Computed values

boron impurity on the Si site at a graded Si(110)/SiO2 interface, incorporated dose: 1.59x10^14 at/cm2
functional: HSE06 hybrid DFT
remark: a nearly equal site gives another shift; this method puts another site lower; energies inside the insulator are largely the cost of charging the slab; an idealized interface; this method failed its lab check
energy on the substitutional site in the interior of Si relative to the main interface site: 0.09 eV
ΔE (substituting for Si in Si atomic layer 2, relative to the main interface site): 0.00 eV
energy change on moving the impurity from the main interface site to a substitutional site in the first silicon atomic layer: -0.24 eV

NiSi2(110)/Si(110) interface with Y substituted for Ni, incorporated dose: 1.59x10^14 at/cm2
functional: r2SCAN meta-GGA
remark: another sort of site lies lower; a lone dopant may differ; an idealized interface; this method failed its lab check
energy on the substitutional site in the interior of Si relative to the main interface site: 1.37 eV
energy difference between the Ni-substitutional interface site and the main interface site (former minus latter): 0.00 eV
energy difference ΔE for Si-site substitution in the first NiSi2 atomic layer, measured from the main interface site: -1.47 eV
relative energy (Ni site in bulk-like NiSi2 vs. main interface site): 2.38 eV
relative energy (Si site in bulk-like NiSi2 vs. main interface site): -0.03 eV

Tl in place of Ge or Si at the interface of Ge on Si(001), 1.69×10¹⁴ per cm²
functional: HSE06 hybrid DFT
energy on the substitutional site in the interior of Si relative to the main interface site: 0.52 eV
ΔE (substituting for Ge in Ge atomic layer 2, relative to the main interface site): 0.00 eV
energy on the substitutional site in the interior of Ge relative to the main interface site: -0.07 eV

N_Si at the NiSi(001)/Si(001) interface, incorporated dose: 1.12x10^14 at/cm2
functional: r2SCAN meta-GGA
remark: another sort of site lies lower; a nearly equal site gives another shift; the contact is strongly strained; an idealized interface; this method failed its lab check
energy difference, interstitial in the Si interior minus principal interface site: 2.19 eV
energy on the substitutional site in the interior of Si relative to the main interface site: 2.33 eV
E(Si site, 7th Si atomic layer) − E(main interface site): 2.31 eV
energy at the substitutional site in the third Si atomic layer relative to the main interface site: 1.39 eV
ΔE (substituting for Si in Si atomic layer 2, relative to the main interface site): 0.39 eV
energy change on moving the impurity from the main interface site to a substitutional site in the first silicon atomic layer: 0.00 eV

interstitial oxygen segregated at the Sc3Si5(11-20)/Si(001) interface, incorporated dose: 1.12x10^14 at/cm2
functional: HSE06 hybrid DFT
remark: another sort of site lies lower; this method puts another site lower; an idealized interface; the same calculation in r2SCAN failed its lab check
energy difference, interstitial in the Si interior minus principal interface site: 1.45 eV
ΔE (main interface site → interfacial interstitial site): -0.06 eV
energy of an interstitial in bulk Sc3Si5 relative to the main interface site: 1.08 eV

O substituting for C at the Mo(110)/4H-SiC(0001) interface, incorporated dose: 1.22x10^14 at/cm2
functional: HSE06 hybrid DFT
remark: an idealized interface; the same calculation in r2SCAN failed its lab check on Si and Ge
energy difference with respect to the main interface site for an impurity on an C lattice site in the fourth atomic plane of the 4H polytype of SiC: 1.86 eV
layer-resolved impurity site energy, carbon site, atomic layer 2 of SiC (4H polytype), vs. main interface site: 0.00 eV